Calculated properties

Formula, Symmetry, Method, Result
La3Ni4, Immm, r²SCAN, E_form -0.26 eV per atom
NiPd3Cu4, Immm, r²SCAN, volume magnetization μ_0M 0.095 T; degree of spin polarisation at the Fermi energy -50 %